Q: What does HSE give for Sn6I5Cl7 in Pmn21, #31 (carriers: electrons)?
A: The HSE06 minimum same-k energy spacing from the lowest conduction band to the next near the conduction band minimum (up to 5 eV) is 0.00 eV and the limited density-of-states mass md for electrons with the HSE06 hybrid functional is 1.36 m0.

Task: estimate the r²SCAN with HSE06 band edges result for Zr at the Sc position in Cu2ScInO4 in P-3m1, #164 (remark: further charges may be stable).
Answer: (0/+) charge transition level above the VBM 2.04 eV and donor ionization energy (0/+) 0.07 eV

Q: What does HSE give for NaCuUTe3 in Cmcm, #63?
A: The calculated minimum direct band gap is 1.65 eV.

Q: What does r²SCAN give for SrMg6Zn2 in P4/mmm, #123?
A: The L* is 91, the color coordinate a* is 0.00, the b* is -3 and the C* is 3.

Task: estimate the r²SCAN result for La2Y2Sn2O in I4/mmm, #139.
Answer: formation energy from the elements -1.58 eV per atom

Task: estimate the r²SCAN result for Y6Mg23Ge in Fm-3m, #225.
Answer: closest Y–Ge contact distance 2.87 angstrom and shortest Mg–Mg distance 2.92 angstrom

Task: estimate the r²SCAN+rVV10 result for Sr3AsN in C2/m.
Answer: energy separation ΔE to the next valence band 0.49 eV

Q: What does r²SCAN give for CaZn3O4 in Cm, #8?
A: The avg. NN distance at the Ca site (4 neighbors) is 2.179 angstrom.

Q: What does r²SCAN shifted to the HSE06 gap+SOC give for PbLu2Se4 in Pnma?
A: The calculated energy difference ΔE (absorption onset minus band gap) is 0.44 eV, the direct absorption onset at α = 10 μm⁻¹ is 2.78 eV, the α at 589 nm (direct transitions only) is 0.00 per μm and the ideal solar conversion efficiency of a 0.5 micron thick PV cell without phonon-assisted absorption is 11.6 %.

Task: estimate the r²SCAN result for Sn/CdSe(000-1).
Answer: specific interface energy γi 0.28 J/m^2

Task: estimate the r²SCAN result for Ca2AgAu4Ga3 in P-4m2, #115.
Answer: Drude plasma frequency 5.58 eV, rms electron group velocity at EF 7.98 ×10⁵ m/s, figure of merit ρ0λ 13.1 ×10⁻¹⁶ Ω m², minimum plasma energy ħω_p 4.64 eV, largest intraband plasma frequency 6.00 eV and figure of merit ρλ along the optimal transport axis 11.2 ×10⁻¹⁶ Ω m²

Q: What does r²SCAN give for Ni5Te in P-62m, #189?
A: The max. atomic-sphere spin moment ms is 0.42 μB.

Task: estimate the r²SCAN result for CrCoIr2 in Pmmn, #59.
Answer: theoretical density 15.80 g/cc, energy relative to the most stable decomposition products 51 meV atom⁻¹, cohesion energy 5.75 eV per atom and DOS at EF 0.55 per eV per atom

Q: What does r²SCAN give for the amorphous Mg0.6Ti0.4O1.4/4H-SiC interface (remark: a learned potential made the glass)?
A: The gate insulator density ρ_ins is 3.265 g/cc and the ion-clamped dielectric constant of the insulator is 3.624.

Task: estimate the r²SCANh result for Li3InNb8O22 in P1, #1.
Answer: magnetic moment 0.00 μ_B/atom

Q: What does r²SCAN give for Ca2Ir3O8 in R-3m?
A: The total spin magnetic moment with spin-orbit coupling is 0.67 μB per formula unit.